Within r2SCAN+rVV10, C₁₄H₁₂O₂ (P1̄) is found to have a volume of 8.7 Å³/atom.
Within r2SCAN, LaMoBO6 (P21/c) is found to have an energy above hull of 1 meV/atom, a cohesive energy of 6.47 eV/atom and a density of 4.90 g/cm³.
Within HSE06, InGaAlSb₃ (Cm) is found to have a volume of 31.0 Å³/atom.
ordered AlP₀.₅As₀.₅ (P3m1) (uniaxial [0001] strain of +3%) was studied in r2SCAN, where its energy relative to the unstrained cell equals 9.452 meV/atom and its uniaxial stress, positive in tension equals 4.654 GPa.
Within r2SCAN+rVV10 shifted to the HSE06 gap, CsTb2Ag3Se5 (Cmcm) is found to have a refractive index at long wavelengths of 2.64, an electronic permittivity of 6.95, a refractive index at 589 nm of 2.95, a birefringence at long wavelengths of 0.094, a birefringence at 589 nm of 0.125 and an onset of direct absorption at 1 per μm of 2.29 eV.
Li₂CaMgAl₂N₄ (Pc) was studied in r2SCAN, harmonic, where its lowest optical phonon at Γ (negative if imaginary) by r2SCAN equals 110 cm⁻¹, its highest phonon at Γ without the LO shift by r2SCAN equals 734 cm⁻¹, its lowest phonon among the waves that double the cell (negative if imaginary) by r2SCAN equals 78 cm⁻¹, its most imaginary phonon (negative, or 0 if there is none) by r2SCAN equals 0 cm⁻¹, its top of the phonon spectrum by r2SCAN equals 818 cm⁻¹ and its mean phonon frequency by r2SCAN equals 422 cm⁻¹.
Within r2SCAN with HSE06 band edges, a V_S center in CaY₂S₄ (Pnma) (4c site at fractional coordinates (0.03, 0.25, 0.88), growth optimized for forming this defect) (remark: further charges may be stable) is found to have a formation energy with Fermi level at valence band top (charge +2) of -2.25 eV.
InGeI₂Br (Cm) was studied in r2SCAN, where its mean distance from the Ge site to its first shell of neighbours equals 2.917 Å.
Within r2SCAN, BaNbF₇ (P2₁/m) (temp. 300 K) is found to have a lattice thermal conductivity of 0.81 W/(m K), an isotopically pure lattice thermal conductivity of 0.81 W/(m K), a lattice thermal conductivity in 100 nm grains of 0.78 W/(m K), a lattice thermal diffusivity of 0.34 mm²/s, an isochoric heat capacity of 2.38 MJ/(m³ K) and a heat capacity weighted anharmonic linewidth percent of frequency of 7.8.
Ba₂ScAuO₆ (Fm3̄m) was studied in MS-PBEl, where its calculated smallest direct gap equals 1.730 eV.
Sr₃Rh₃Cu₈ (Immm) was studied in r2SCAN, where its width of hyperbolic range equals 0.00 eV and its mean interband ε2 from 800 to 2500 nm equals 33.
Within r2SCAN, ScPd₂Au₆ (C2/m) is found to have a plasma frequency of 5.25 eV, a rms Fermi velocity of 7.92 ×10⁵ m/s, a resistivity times mean free path of 14.9 ×10⁻¹⁶ Ω m², a lowest plasma frequency of 4.60 eV, a highest plasma frequency of 5.57 eV and a resistivity times mean free path along best axis of 13.0 ×10⁻¹⁶ Ω m².
Cr₂PdC (R3m) was studied in r2SCAN + SOC, where its orbital moments (spins along c, Pd) equals 0.001 μB and its orbital moments (spins along a, Pd) equals 0.005 μB.
Within r2SCAN+rVV10 shifted to the HSE06 gap, C₇H₇MgNO₆ (C2/c) is found to have a refractive index at long wavelengths of 1.71, an electronic permittivity of 2.94, a refractive index at 589 nm of 1.75, a birefringence at long wavelengths of 0.330, a birefringence at 589 nm of 0.361 and a Abbe number of 28.
ordered Hf₀.₅Ti₁.₅Zn (P4mm) was studied in LDA, where its density of states within about 0.2 eV of the Fermi level equals 1.024 states/eV per atom.
Within HSE06 + SOC, holes in the valence band of Ba₂MgBiSb (Cmc2₁) is found to have a Seebeck coefficient at 300 K (doping 1e+18 per cm³) of 392 μV/K, a Seebeck coefficient at 300 K (doping 1e+19 per cm³) of 213 μV/K, a Seebeck coefficient at 300 K (doping 1e+20 per cm³) of 90 μV/K and a Seebeck coefficient at 300 K (doping 1e+21 per cm³) of 18 μV/K.
Within r2SCAN, La₂TaMoN₅ (P2₁) is found to have a field gradient Vzz (Ta) of 30.3 ×10²¹ V/m², a field gradient's asymmetry (Ta) of 0.31, a quadrupole coupling size (Ta) of 2320 MHz, a highest NQR line (Ta) of 492 MHz, a field gradient Vzz (Mo) of -8.57 ×10²¹ V/m² and a field gradient's asymmetry (Mo) of 0.65.
Within r2SCAN with the coupling to phonons, Sc₃Ir₃Ge₂B (P6̄2m) is found to have a Sommerfeld coefficient γ in r2SCAN of 9.87 mJ/(mol K²).
Within r2SCAN+rVV10, cubic TiPtSn(110) on cubic InAs(110) is found to have a work of separation of 2.22 J/m², a shortest distance across of 2.63 Å and an interface dipole of 0.437 eV.
Within r2SCAN+U, Ba4La4Cu4O9(BO3)3 (Pmm2) is found to have a nearest neighbours (B–O) of 1.37 Å, a nearest neighbours (Cu–O) of 1.94 Å, a nearest neighbours (La–O) of 2.40 Å and a nearest neighbours (Ba–O) of 2.73 Å.
Li₃Sc₃USe₈ (R3̄m) was studied in r2SCAN, where its hole mass (in the ab plane) equals 0.61 m_e.
Within r2SCAN+rVV10, amorphous Si₀.₆₅Al₀.₃Ca₀.₀₅O₀.₆₉N₀.₇₄ (remark: a learned potential made the glass) is found to have a mean Born charge (Al) of 2.77 e, a mean Born charge (Ca) of 2.50 e, a mean Born charge (N) of -2.27 e, a mean Born charge (O) of -1.93 e and a mean Born charge (Si) of 3.18 e.
The (1 0 0) surface plane of D03 FeCo₃ (FeCo-terminated, with 2 Co beneath) was studied in r2SCAN, where its work function equals 3.86 eV.
Within PBEsol, a Sc_Sn center in kesterite Cu₂ZnSnS₄ (1 out of 4) is found to have a calculated widest gap near the Fermi level of 0.341 eV and a calculated gap between filled and empty levels of 0.000 eV.